## Ba3CdTi2O8 [P-3m1]
r2SCAN shifted to the HSE06 gap results
refractive index at long wavelengths: 1.94
electronic permittivity: 3.77
refractive index at 589 nm: 1.98
birefringence at long wavelengths: 0.094
birefringence at 589 nm: 0.100
Abbe number: 36

## Sb2Se2BrCl [P3m1]
r2SCAN+rVV10 shifted to the HSE06 gap results
refractive index at long wavelengths: 3.07
electronic permittivity: 9.44
refractive index at 589 nm: 3.70
birefringence at long wavelengths: 0.263
birefringence at 589 nm: 0.638
onset of direct absorption at 1 per μm: 1.47 eV

## Cu2TbNdO2Se2 [P4mm]
r2SCAN shifted to the HSE06 gap results
refractive index at long wavelengths: 2.59
electronic permittivity: 6.70
refractive index at 589 nm: 2.77
birefringence at long wavelengths: 0.097
birefringence at 589 nm: 0.150
onset of direct absorption at 1 per μm: 2.48 eV

## BeCsCl3 [C2/m]
r2SCAN+rVV10 shifted to the HSE06 gap results
refractive index at long wavelengths: 1.66
electronic permittivity: 2.74
refractive index at 589 nm: 1.67
birefringence at long wavelengths: 0.020
birefringence at 589 nm: 0.021
Abbe number: 55

## CaRbSbBr6 [P312]
r2SCAN+rVV10 shifted to the HSE06 gap results
refractive index at long wavelengths: 1.94
electronic permittivity: 3.78
refractive index at 589 nm: 2.04
birefringence at long wavelengths: 0.017
birefringence at 589 nm: 0.025
Abbe number: 13

## RuMgRbBr6 [P312]
r2SCAN+rVV10 shifted to the HSE06 gap results
refractive index at long wavelengths: 1.89
electronic permittivity: 3.57
refractive index at 589 nm: 2.01
birefringence at long wavelengths: 0.068
birefringence at 589 nm: 0.276
onset of direct absorption at 1 per μm: 1.98 eV

## C6H6O5S [P2_1/c]
r2SCAN+rVV10 shifted to the HSE06 gap results
refractive index at long wavelengths: 1.74
electronic permittivity: 3.03
refractive index at 589 nm: 1.78
birefringence at long wavelengths: 0.252
birefringence at 589 nm: 0.286
Abbe number: 23

## La2RaF8 [C2/m]
r2SCAN shifted to the HSE06 gap results
refractive index at long wavelengths: 1.56
electronic permittivity: 2.44
refractive index at 589 nm: 1.57
birefringence at long wavelengths: 0.021
birefringence at 589 nm: 0.022
Abbe number: 92